First-principles data

r²SCAN+rVV10 run on orthorhombic InSn₂Sb (space group No. 51) finished: total magnetic moment per atom = 0.00 Bohr magnetons per atom